Calculated properties

HgCd2S2Se (space group R3m)
functional: hybrid DFT (HSE06)
unit-cell volume (hexagonal axes, 18 atoms): 483.5 Å³

Fe2Co3 (space group I4/mmm)
functional: DFT (r2SCAN)
unit-cell volume: 113.0 Å³
number of atoms in the cell: 10
volume per atom: 11.30 Å³

In8TeS3Se4 (space group P3m1)
functional: DFT-LDA
unit-cell volume: 450.4 Å³
number of formula units Z: 1

SiBrCl2 (space group P21/c)
functional: rev-vdW-DF2
unit-cell volume: 495.5 Å³
number of formula units Z: 4
volume per atom: 30.97 Å³

Li3Fe2SnO6 (space group P-1)
functional: PBE+U
unit-cell volume (12 atoms): 120.4 Å³

LiScPb2O6 (space group R3)
functional: r2SCAN+rVV10
unit-cell volume (hexagonal axes): 371.8 Å³
number of formula units Z: 3

Ti3Ru2 (space group P4/mmm)
functional: SevenNet-l3i5 (machine-learned potential)
unit-cell volume: 152.3 Å³
number of formula units Z: 2
volume per atom: 15.23 Å³

Cs2LiCoI6 (space group P-3m1)
functional: WC
unit-cell volume: 353.1 Å³
number of atoms in the cell: 10